{"formula": "Au2MgSr2", "sg": "Immm, orthorhombic", "xc": "DFT-r2SCAN", "quadrupole coupling size (Mg) [MHz]": 8.99, "highest NQR line (Mg) [MHz]": 2.67}
{"formula": "Bi4Zr", "sg": "I-42m, tetragonal", "xc": "r2SCAN+rVV10", "quadrupole coupling size (Bi) [MHz]": 829, "highest NQR line (Bi) [MHz]": 138}
{"formula": "Al4CoGdSi2", "sg": "P4/mmm, tetragonal", "xc": "DFT-r2SCAN", "quadrupole coupling size (Co) [MHz]": 22.4, "highest NQR line (Co) [MHz]": 4.79, "field gradient Vzz (Al) [×10²¹ V/m²]": -2.99, "field gradient's asymmetry (Al)": 0.86, "quadrupole coupling size (Al) [MHz]": 10.6, "highest NQR line (Al) [MHz]": 2.87}
{"formula": "PuNpKBr6", "sg": "P-31c, trigonal", "xc": "r2SCAN+U", "quadrupole coupling size (Br) [MHz]": 56.4, "highest NQR line (Br) [MHz]": 28.7}
{"formula": "LaBaSi4N7", "sg": "P6_3mc, hexagonal", "xc": "DFT-r2SCAN", "quadrupole coupling size (La) [MHz]": 23.4, "highest NQR line (La) [MHz]": 5.02}
{"formula": "SrScBi3", "sg": "Pbcm", "xc": "r2SCAN+rVV10", "quadrupole coupling size (Sc) [MHz]": 8.54, "highest NQR line (Sc) [MHz]": 1.64}
{"formula": "VSrRbBr6", "sg": "P-31c, trigonal", "xc": "r2SCAN+U+rVV10", "quadrupole coupling size (Sr) [MHz]": 24.6, "highest NQR line (Sr) [MHz]": 4.10, "field gradient Vzz (V) [×10²¹ V/m²]": 7.06, "field gradient's asymmetry (V)": 0.00, "quadrupole coupling size (V) [MHz]": 8.88, "highest NQR line (V) [MHz]": 1.90}
{"formula": "olivine-type HoNaGeO4", "xc": "DFT-r2SCAN", "quadrupole coupling size (Ge) [MHz]": 29.2, "highest NQR line (Ge) [MHz]": 4.49}